Formula, Space group, System, Theory, Result
Sc2AlGaN4, C2/m, +1.2% biaxial strain in the (001) plane, r²SCAN, "frequency of the lowest Γ-point optical mode (negative values denote imaginary frequencies) 125.6 cm^-1; orientationally averaged electronic relative permittivity εr,∞ 7.587; zero-frequency electronic refractive index (directional average) 2.754"
LaFeGe3, I4mm, -2.25% biaxial strain in the (001) plane, SevenNet-0 (machine-learned potential), frequency of the lowest Γ-point optical mode (negative values denote imaginary frequencies) 83.71 cm^-1
CaO2, Cmcm, -, GGA-PBEsol, frequency of the lowest Γ-point optical mode (negative values denote imaginary frequencies) 27.20 cm^-1
Al5Ni2Ti, Cm, -, SevenNet-l3i5 (machine-learned potential), frequency of the lowest Γ-point optical mode (negative values denote imaginary frequencies) 18.58 cm^-1
BaMg2Zn2, C2/m, -, GGA-PBEsol, frequency of the lowest Γ-point optical mode (negative values denote imaginary frequencies) 75.17 cm^-1; electron-phonon coupling strength λ 0.648; mean free path of electrons at 300 K 4.584 nm
RbCl2F, P4/mmm, "+1% uniaxial strain along [100], other dimensions held", GGA-PBEsol, frequency of the lowest Γ-point optical mode (negative values denote imaginary frequencies) 48.60 cm^-1
InPdIrSc, I-4m2, -, MACE-MPA-0 (machine-learned potential), frequency of the lowest Γ-point optical mode (negative values denote imaginary frequencies) 89.26 cm^-1
VMgNaO4, Cmcm, -, PET-OMAD-S (machine-learned potential), frequency of the lowest Γ-point optical mode (negative values denote imaginary frequencies) 97.52 cm^-1; mean phonon thermal conductivity κph at a temperature of 300 K 3.547 W/m·K; mean κ_lat of the monoisotopic crystal at T = 300 K 3.556 W/m·K
HfGeO4, C2/m, -, GGA-PBEsol, "frequency of the lowest Γ-point optical mode (negative values denote imaginary frequencies) 79.60 cm^-1; orientationally averaged electronic relative permittivity εr,∞ 3.996; zero-frequency electronic refractive index (directional average) 1.999"
Zn2Ni2NbTi, P-3m1, at a pressure of 10 GPa, PET-OMAD-S (machine-learned potential), frequency of the lowest Γ-point optical mode (negative values denote imaginary frequencies) 94.18 cm^-1
Ga2AgCuBr8, C2, -, r²SCAN, "frequency of the lowest Γ-point optical mode (negative values denote imaginary frequencies) 26.77 cm^-1; orientationally averaged electronic relative permittivity εr,∞ 3.422; zero-frequency electronic refractive index (directional average) 1.850"
SrAg2Se2, P-3m1, -, PET-OMat-S (machine-learned potential), frequency of the lowest Γ-point optical mode (negative values denote imaginary frequencies) 44.49 cm^-1
Cu2Al3, P-3m1, +1% uniaxial strain along [11-20], EAM (force field), frequency of the lowest Γ-point optical mode (negative values denote imaginary frequencies) 177.2 cm^-1
Al3CuAs2Te2, P-4m2, in the CuGa3As2Te2 lattice, GGA-PBEsol, frequency of the lowest Γ-point optical mode (negative values denote imaginary frequencies) 49.35 cm^-1
Al4P3As, P-4m2, +0.8% uniaxial strain along [100], GGA-PBEsol, frequency of the lowest Γ-point optical mode (negative values denote imaginary frequencies) 92.31 cm^-1; mean phonon thermal conductivity κph at a temperature of 300 K 41.20 W/m·K; κph(300 K) perpendicular to the c axis 46.78 W/m·K; κph ∥ c at 300 K 30.04 W/m·K; mean κ_lat of the monoisotopic crystal at T = 300 K 41.20 W/m·K
Pd2MgCaO6, Amm2, -, SevenNet-l3i5+D3(BJ) (machine-learned potential), frequency of the lowest Γ-point optical mode (negative values denote imaginary frequencies) 99.79 cm^-1